First-principles data

orthorhombic K$_2$NaI$_2$Br (Immm)
functional: PBEsol
volume of the unit cell: 449.0 Å³
number of formula units Z: 2
volume per atom: 37.42 Å³

zinc-blende BeSe (F$\bar{4}$3m)
functional: r2SCAN+rVV10
volume of the unit cell: 137.4 Å³
number of atoms in the cell: 8

SrMgZnP2 (P3m1)
functional: LAK
volume of the unit cell: 111.1 Å³
number of atoms in the cell: 5

cubic BaSrBiAlO$_6$ (F$\bar{4}$3m)
functional: r2SCAN
volume of the unit cell: 519.6 Å³
number of atoms in the cell: 40

monoclinic Nb$_{10}$W (C2/m)
functional: HSE06
volume of the unit cell: 387.0 Å³
number of atoms in the cell: 22

rhombohedral AgScSe$_2$ (R$\bar{3}$m)
functional: HSE06
volume of the unit cell (hexagonal axes, Z = 3): 265.7 Å³
volume per atom: 22.14 Å³

tetragonal WGa$_8$ (I4/mmm)
functional: HSE06
volume of the unit cell: 300.6 Å³
number of atoms in the cell: 18

orthorhombic MgMn$_3$CoNi$_3$ (Pmmm)
functional: r2SCAN
volume of the unit cell: 99.12 Å³
number of atoms in the cell: 8
volume per atom: 12.39 Å³

tetragonal AuCu$_2$SiS$_4$ (I$\bar{4}$2m)
functional: r2SCAN
volume of the unit cell: 296.5 Å³
number of atoms in the cell: 16
volume per atom: 18.53 Å³

orthorhombic K$_2$Fe$_3$CuAs$_4$ (C222)
functional: r2SCAN+rVV10
volume of the unit cell: 416.6 Å³
number of formula units Z: 2
volume per atom: 20.83 Å³

cubic NbMnRuGa (F$\bar{4}$3m)
functional: MACE-MPA-0 (machine-learned potential)
volume of the unit cell: 232.2 Å³
number of formula units Z: 4

Pb3Sn3S4Se2 (P3m1)
functional: PET-OMat-S (machine-learned potential)
volume of the unit cell (Z = 1): 323.8 Å³

trigonal SnSiS$_4$ (P$\bar{3}$m1)
functional: LDA
volume of the unit cell: 548.6 Å³
number of formula units Z: 2

W4Se5STe2 (P1)
functional: r2SCAN+D3(BJ)
volume of the unit cell: 258.8 Å³
number of atoms in the cell: 12

triclinic NaAgTa$_2$N$_4$ (P1)
functional: r2SCAN
volume of the unit cell (Z = 3): 364.0 Å³

rhombohedral PbHfO$_3$ (R3c)
functional: r2SCAN
volume of the unit cell (hexagonal axes, 30 atoms): 427.2 Å³

CsNbCl6 (R-3m)
functional: PET-MAD-S 1.6 (machine-learned potential)
volume of the unit cell (hexagonal axes, 24 atoms): 768.2 Å³
volume per atom: 32.01 Å³

monoclinic Pd$_2$Au (C2/c)
functional: EAM (force field)
volume of the unit cell (12 atoms): 186.3 Å³

tetragonal Mg$_2$NiAg (P4/mmm)
functional: r2SCAN
volume of the unit cell: 63.45 Å³
number of formula units Z: 1

orthorhombic Hg$_2$MgSeTe$_2$ (Imm2)
functional: PET-OMat-S (machine-learned potential)
volume of the unit cell: 403.7 Å³
number of formula units Z: 2

ZrSiSe (P4/nmm)
functional: r2SCAN
volume of the unit cell (Z = 2): 113.5 Å³
volume per atom: 18.92 Å³

rock-salt SnSe (Fm$\bar{3}$m)
functional: optB88-vdW
volume of the unit cell: 228.9 Å³
number of formula units Z: 4
volume per atom: 28.61 Å³

tetragonal MgGa$_2$SnAs$_4$ (I$\bar{4}$2m)
functional: B1WC
volume of the unit cell: 393.2 Å³
number of formula units Z: 2

rhombohedral AgTaO$_3$ (R3c)
functional: BEEF-vdW
volume of the unit cell (hexagonal axes, Z = 6): 379.5 Å³

hexagonal TaAlCo$_6$ (P$\bar{6}$m2)
functional: PBEsol
volume of the unit cell: 90.80 Å³
number of atoms in the cell: 8

monoclinic Mg$_2$Cd$_2$TeSe$_3$ (C2)
functional: r2SCAN
volume of the unit cell: 466.1 Å³
number of atoms in the cell: 16
volume per atom: 29.13 Å³

Sr2Mg4Ag3Zn (P-4m2)
functional: r2SCAN
volume of the unit cell: 249.5 Å³
number of atoms in the cell: 10

monoclinic Ta$_9$Sn$_2$Pb (C2/m)
functional: LDA
volume of the unit cell (Z = 2): 431.0 Å³

MgSiN2 (R-3m)
functional: LDA
volume of the unit cell (hexagonal axes, Z = 3): 98.63 Å³

cubic MgZnTl$_2$F$_6$ (Fm$\bar{3}$m)
functional: PBEsol
volume of the unit cell (40 atoms): 549.5 Å³

monoclinic Cs$_2$Cu$_2$HfSe$_4$ (C2)
functional: HSE06
volume of the unit cell: 1102 Å³
number of atoms in the cell: 36

Hf6Pd7Al16 (Fm-3m)
functional: r2SCAN
volume of the unit cell: 1866 Å³
number of formula units Z: 4